Calculated properties

Task: estimate the r²SCAN+rVV10 result for AlNb4Te4 [Pbam, no. 55].
Answer: energy above hull 0.0 meV/atom, cohesive energy 5.08 eV/atom, states at Fermi level 0.70 per eV per atom, unenhanced Sommerfeld coefficient 14.76 mJ/(mol K²), density 6.36 g/cm³ and formation energy with spin-orbit coupling -0.541 eV/atom

Q: What does PBEsol+DMFT give for Hf2WV2Se10 [P-3m1, no. 164]?
A: The electronic heat capacity coefficient γ is 59.89 mJ/(mol K²).

Q: What does PBEsol+DMFT give for Ti3Co3NiPtAl2 [Cm]?
A: The electronic heat capacity coefficient γ is 37.19 mJ/(mol K²).

Q: What does PBEsol+DMFT give for Ti6C3S2 [C2/m] (+2% biaxial strain in the (100) plane)?
A: The electronic heat capacity coefficient γ is 13.40 mJ/(mol K²).

Task: estimate the DFT-r2SCAN result for YMnNiGe2 [I-4m2, no. 119].
Answer: energy above hull 3 meV/atom, cohesive energy 4.60 eV/atom, states at Fermi level 0.33 per eV per atom, unenhanced Sommerfeld coefficient 3.90 mJ/(mol K²) and density 6.83 g/cm³

Q: What does PBEsol+DMFT give for Co2Pt2Ni3 [R-3m] (-3.6% uniaxial strain along [1-100])?
A: The electronic heat capacity coefficient γ is 132.44 mJ/(mol K²).

Q: What does DFT-r2SCAN give for AuPd [P-6m2, no. 187]?
A: The lowest optical phonon at the zone centre (negative if imaginary) is 60.76 cm⁻¹, the mean linear thermal expansion coefficient at 300 K is 13.48 10⁻⁶/K, the thermal expansion coefficient across the c axis at 300 K is 15.01 10⁻⁶/K, the thermal expansion coefficient along the c axis at 300 K is 10.43 10⁻⁶/K, the mean Grüneisen parameter at 300 K is 2.725 and the heat capacity at constant pressure at 300 K is 51.02 J/(mol K).

Task: estimate the DFT-r2SCAN result for CaMgPtGa [Cmc21].
Answer: energy above hull 15 meV/atom, cohesive energy 3.87 eV/atom, states at Fermi level 0.39 per eV per atom, unenhanced Sommerfeld coefficient 3.68 mJ/(mol K²), density 6.63 g/cm³ and formation energy with spin-orbit coupling -0.773 eV/atom

Q: What does DFT-r2SCAN give for ordered Ba0.5Ca0.5Au [Amm2, no. 38]?
A: The energy above hull is 47 meV/atom, the cohesive energy is 3.51 eV/atom, the states at Fermi level is 0.65 per eV per atom, the unenhanced Sommerfeld coefficient is 3.08 mJ/(mol K²), the density is 8.01 g/cm³ and the formation energy with spin-orbit coupling is -0.771 eV/atom.

Q: What does DFT-r2SCAN give for BaAg6Ga2 [P4/mmm]?
A: The energy above hull is 36 meV/atom, the cohesive energy is 2.93 eV/atom, the states at Fermi level is 0.38 per eV per atom, the unenhanced Sommerfeld coefficient is 8.10 mJ/(mol K²) and the density is 8.20 g/cm³.

Q: What does PBEsol+DMFT give for CoNi2Li [P4/mmm] (on the lattice of CoNi2Zn)?
A: The electronic heat capacity coefficient γ is 75.28 mJ/(mol K²).

Q: What does r²SCAN+rVV10 give for ordered InSb0.5As0.5 [P-4m2, no. 115]?
A: The vibrational entropy (50 K) is 14.8 J/(mol K), the vibrational entropy (100 K) is 34.8 J/(mol K), the vibrational entropy (200 K) is 63.8 J/(mol K), the vibrational entropy (298 K) is 82.4 J/(mol K), the vibrational entropy (600 K) is 116.6 J/(mol K) and the vibrational entropy (1000 K) is 141.8 J/(mol K).

Q: What does DFT-r2SCAN give for BaAlGe [P-6m2, no. 187]?
A: The isochoric heat capacity (50 K) is 33.3 J/(mol K), the isochoric heat capacity (100 K) is 52.8 J/(mol K), the isochoric heat capacity (200 K) is 66.6 J/(mol K), the isochoric heat capacity (298 K) is 70.8 J/(mol K), the isochoric heat capacity (600 K) is 73.8 J/(mol K) and the isochoric heat capacity (1000 K) is 74.4 J/(mol K).

Q: What does r²SCAN+rVV10, harmonic, at constant volume give for laitakarite (Bi4Se3) [R-3m]?
A: The harmonic heat capacity at 298 K by r2SCAN is 171.5 J/(mol K).

Q: What does DFT-r2SCAN give for Ti2Co3Ir3 [Pmmm, no. 47]?
A: The energy above hull is 82 meV/atom, the cohesive energy is 6.10 eV/atom, the states at Fermi level is 0.65 per eV per atom, the unenhanced Sommerfeld coefficient is 12.16 mJ/(mol K²), the density is 13.36 g/cm³ and the formation energy with spin-orbit coupling is -0.488 eV/atom.

Task: estimate the DFT-r2SCAN result for BaCaSn [Pnma].
Answer: isochoric heat capacity (50 K) 40.8 J/(mol K), isochoric heat capacity (100 K) 61.8 J/(mol K), isochoric heat capacity (200 K) 71.1 J/(mol K), isochoric heat capacity (298 K) 73.2 J/(mol K), isochoric heat capacity (600 K) 74.4 J/(mol K) and isochoric heat capacity (1000 K) 74.7 J/(mol K)

Task: estimate the DFT-r2SCAN result for amorphous W75Al18Ta7 (remark: a learned potential made the glass; some cells are partly ordered).
Answer: states at Fermi level 0.58 per eV per atom and bare Sommerfeld coefficient 1.7 ×10⁻⁴ k_B/K per atom

Task: estimate the PBEsol+DMFT result for HfPdAl2 [P4/mmm].
Answer: electronic heat capacity coefficient γ 3.944 mJ/(mol K²)

Task: estimate the DFT-r2SCAN result for V12PdSi3 [Pmmm, no. 47].
Answer: energy above hull 9 meV/atom, cohesive energy 5.05 eV/atom, states at Fermi level 1.04 per eV per atom, unenhanced Sommerfeld coefficient 39.2 mJ/(mol K²) and density 6.40 g/cm³

Task: estimate the PBEsol+DMFT result for Ir12CoRu2 [I4/m, no. 87].
Answer: electronic heat capacity coefficient γ 40.30 mJ/(mol K²)

Task: estimate the DFT-r2SCAN result for RhPdZnIn [F-43m, no. 216].
Answer: energy above hull 36 meV/atom, cohesive energy 3.87 eV/atom, states at Fermi level 0.53 per eV per atom, unenhanced Sommerfeld coefficient 5.04 mJ/(mol K²) and density 10.57 g/cm³

Q: What does DFT-r2SCAN give for Zr0.61W0.39 metallic glass (remark: a learned potential made the glass; some cells are partly ordered)?
A: The vibrational entropy at 300 K is 4.73 k_B per atom and the zero-point energy is 24.6 meV/atom.

Q: What does DFT-r2SCAN give for Co3RuS8 [R-3, no. 148]?
A: The energy above hull is 12 meV/atom, the cohesive energy is 4.19 eV/atom, the states at Fermi level is 0.31 per eV per atom, the unenhanced Sommerfeld coefficient is 8.8 mJ/(mol K²) and the density is 5.16 g/cm³.

Q: What does PBEsol+DMFT give for Sc2Mn3Ir [R-3m, no. 166]?
A: The electronic heat capacity coefficient γ is 37.830 mJ/(mol K²).